1. Ba3 Ga9 Pd2 (Immm, orthorhombic): r²SCAN Re(ε) at 633 nm -2.8, optical dielectric constant (imaginary part, 633 nm) 24
2. Cu1 Dy3 Se7 Sn1 (P6$_3$, hexagonal), for T = 300 K: r²SCAN phonon frequency below which 50% of the heat is carried 28 1/cm, phonon frequency below which 90% of the heat is carried 90 1/cm
3. Al2 Ir2 Y1 (P4/nmm, tetragonal): r²SCAN computed band gap including spin-orbit coupling 0.00 eV
4. Pd1 Si1 Y1 (Pmmn, orthorhombic): r²SCAN unscreened Drude plasma energy 3.15 eV, minimum Drude plasma frequency over polarization directions 2.59 eV, energy of the lowest plasmon mode 15.56 eV, opaque-surface solar absorptance α$_{sol}$ 51 %, fraction of daylight transmitted by a 10-nm-thick film 29 %, spectral width of the indefinite-permittivity range 0.00 eV
5. gallium(III) sulfide (Imm2, orthorhombic), neutral sulfur vacancy (V$_\text{S}$), 2a site (0, 0, 0.24), S-rich conditions: r²SCAN ΔE$_f$ without atomic relaxation 2.69 eV, total magnetic moment change ΔM 0.0 μ_B
6. Ba4 F10 Rb1 (I4/mmm, tetragonal): r²SCAN magnetic moment per atom 0.00 Bohr magnetons per atom
7. Se4 Ta1 Zr1 (C2/m, monoclinic): r2SCAN+rVV10 ⟨ε$_2$^inter⟩ (800–2500 nm) 5.7
8. Be (0001) on top of CdO (100): r2SCAN+rVV10 (remark: this method failed a lab check: work of separation) ideal work of separation 1.73 J m-2
9. Li14 N6 O3 P2 (P$\bar{3}$, trigonal), -2.4% equibiaxial strain in (0001): PBEsol elastic strain energy 7.367 meV/atom, mean in-plane normal stress in the tension-positive convention -5.328 GPa
10. BaCrThN4 (P21/m): r²SCAN slope of E$_g$ versus pressure 10.9 meV/GPa, computed band-gap deformation potential dE_g/d ln V -0.78 eV, computed hydrostatic deformation potential of the lowest direct gap (dE/d ln V) -1.44 eV, hydrostatic bulk modulus 71.6 GPa
11. Al3 N4 Sc1 (Cm, monoclinic), neutral nitrogen vacancy (V$_\text{N}$), 2a site (0.56, 0, 0.25), N-rich conditions: r²SCAN ΔE$_f$ without atomic relaxation 4.90 eV, total magnetic moment change ΔM 1 μ_B
12. Cd1 In1 P1 Se1 (R3m, rhombohedral), nitrogen substitutional on selenium (N$_\text{Se}$), under the most favorable growth conditions for the defect: r2SCAN+rVV10 with HSE06 band edges formation energy (charge 0, Fermi level at VBM) 3.03 eV, formation energy (charge -1, Fermi level at VBM) 3.08 eV
13. TlAcI (P-3m1): r2SCAN+rVV10 electron eff. mass (ab plane) 0.47 mₑ, m$_e$*[001] 1.4 mₑ
14. Ba1 N7 Si4 Y1 (P6$_3$mc, hexagonal): r²SCAN average Bader charge of Ba 1.48 e, average Bader charge of Y 2.17 e, average Bader charge of Si 3.13 e, average Bader charge of N -2.31 e
15. C4 Cu1 Sc6 (Cmcm, orthorhombic): r²SCAN electric field gradient V$_{zz}$ at Cu -5.23 ×10²¹ V/m², Cu quadrupolar asymmetry parameter η$_Q$ 0.96, magnitude of e²qQ/h at the Cu site 27.8 MHz, max. NQR freq. (Cu) 15.9 MHz
16. Al1 Fe1 Nb1 Ni1 (F$\bar{4}$3m, cubic): r²SCAN reflection dip wavelength λ$_{dip}$ 580 nm, reflectivity at the dip 51 %